compound & space group & functional & remark & result \\
\hline
BaMn2PbGe & Cmcm & optB88-vdW & not the ground state & magnetic moment 6.32 μB/formula unit \\
MnFeAl4 & P4/mmm & r2SCAN meta-GGA & other calculations of this phase find no net moment & total spin moment 2.37 μB per formula unit \\
YSn$_{2}$ & No. 63 & DFT (PBE) & - & total magnetic moment 0.00 μB/formula unit \\
lithium magnesium manganese hydride (LiMg2MnH6) & Fm-3m, No. 225 & r2SCAN meta-GGA & - & magnetic moment per formula unit 0.00 μB \\
chromium zinc telluride (CrZnTe2) & R-3m, No. 166 & HSE06 hybrid DFT & not the ground state & magnetic moment per formula unit 3.91 μB \\
Ba6Au2Pb & Immm & r2SCAN meta-GGA & - & net magnetic moment 0.00 μB per formula unit \\
CaSiTeO6 & P312 & r2SCANh & - & total spin moment 0.00 μB/formula unit \\
uvarovite garnet Ca$_{3}$Cr$_{2}$Si$_{3}$O$_{12}$ & - & vdW-DF2 & in its own antiferromagnetic order & total magnetic moment 0.00 μB per formula unit \\
TaOsSi & Pnma & r2SCAN meta-GGA & - & total spin moment 0.00 μB/formula unit \\
Cr$_{10}$BGe$_{6}$ & No. 162 & DFT (PBE) & another spin order may be lower & net magnetic moment 10.57 μB per formula unit \\
LaMnAl11 & C2/m & r2SCAN meta-GGA & - & total magnetic moment 0.00 μB/formula unit \\
La$_{2}$Ni$_{15}$In$_{11}$ & No. 8 & DFT (PBE) & - & total magnetic moment per formula unit 0.00 μB \\
EuSnF$_{7}$ & No. 4 & r2SCAN meta-GGA & - & magnetic moment per formula unit 6.00 μB \\
Li$_{3}$Mn$_{2}$SnAs & No. 129 & r2SCAN meta-GGA & - & magnetic moment 0.00 μB/formula unit \\
rubidium osmium oxide (RbOsO3) & P-6m2, No. 187 & r2SCAN meta-GGA & - & magnetic moment 0.00 μB per formula unit \\
Ti4Sn14IrSbO40 & P-1, No. 2 & r2SCANh & - & magnetic moment per formula unit 0.00 μB \\
Na$_{2}$MnTe$_{3}$ & No. 12 & r2SCAN+rVV10 & - & total magnetic moment 3.0 μB/formula unit \\
RbAuO2 & Cmcm & r2SCANh & - & total spin moment 0.00 μB per formula unit \\
LuPaRh$_{2}$ & No. 11 & r2SCAN meta-GGA & - & net moment per formula unit 0.00 μB \\
YHfCoGe$_{2}$ & No. 119 & r2SCAN meta-GGA & another spin order may be lower & total magnetic moment 1.03 μB per formula unit \\
wurtzite lithium bromide & No. 186 & HSE06 hybrid DFT & - & magnetic moment 0.00 μB/formula unit \\
9R-barium ruthenate & No. 166 & optB88-vdW & in its own antiferromagnetic order & magnetic moment per formula unit 0.00 μB \\
Mg$_{2}$NiP$_{2}$ & No. 122 & r2SCAN+rVV10 & - & net moment 0.00 μB per formula unit \\
strontium orthogermanate (Sr$_{2}$GeO$_{4}$) & No. 14 & r2SCAN meta-GGA & - & magnetic moment per formula unit 0.00 μB \\
CsCu4S4I & Cmmm & r2SCAN meta-GGA & - & total spin moment 0.00 μB per formula unit \\
SrNiRuP$_{2}$ & No. 119 & r2SCAN meta-GGA & - & net magnetic moment 0.53 μB per formula unit \\
Y$_{3}$Ni$_{3}$Ga & No. 63 & r2SCAN+rVV10 & - & magnetic moment 0.00 μB/formula unit \\
K2NiF4 & I4/mmm & r2SCAN meta-GGA & - & net magnetic moment per formula unit 0.00 μB \\
NiTc$_{2}$O$_{8}$ & No. 165 & r2SCAN+U & the magnetic order is undecided & total magnetic moment 2.00 μB per formula unit \\
TiSi5N8 & P-6 & r2SCAN meta-GGA & - & net magnetic moment per formula unit 0.00 μB \\
Sb$_{2}$S & No. 166 & r2SCAN+rVV10 & - & magnetic moment 0.00 μB per formula unit \\
Zr$_{2}$TiB$_{2}$ & No. 127 & r2SCAN meta-GGA & - & net magnetic moment 0.00 μB per formula unit \\